* rhombohedral Ba2SrTeO6 [#148]: r2SCAN with the gap of HSE06, with independent particles film's extinction coefficient k at 532 nm 0.00, film's refractive index n at 532 nm 1.90